Computed values

At the r²SCAN level, Al4CrFe7 (#164) shows a magnetic moment of 0.00 μB/formula unit.
At the AM05 level, HfNbTi2O8 (P422) (remark: another spin order may be lower) shows a total spin moment of 0.95 μB per formula unit.
At the r²SCAN+rVV10 level, Mg6SrZn3 (#12) shows a magnetic moment of 0.00 μB/formula unit.
At the HSE level, AlNaTe2 (#33) shows a total spin moment of 0.00 μB/formula unit.
According to r²SCAN+rVV10, AlTeZr (#129) has a magnetic moment of 0.00 μB/formula unit.
At the r²SCAN+U level, Na2NbO6U (#99) shows a total spin moment of 0.00 μB per formula unit.
According to HSE06+D3, dihafnium sulfide (Hf2S) (#194) has a magnetic moment of 0.00 μB per formula unit.
According to r²SCAN, K4YPu3O12 (I4/mmm) has a total spin moment of 5.0 μB per formula unit.
According to rVV10, FeTaTe3 (#11) (remark: other calculations of this phase find no net moment) has a net magnetic moment of 1.89 μB per formula unit.
According to r²SCAN, calcium magnesium oxide (CaMgO2) (#59) has a net magnetic moment of 0.00 μB/formula unit.
At the r²SCAN level, B3NiTi3 (#63) shows a M_tot of 0.00 μB per formula unit.
At the SCAN level, manganese nickel nitride (Mn3NiN) (#221) (remark: other calculations of this phase find no net moment) shows a net magnetic moment of 10.89 μB per formula unit.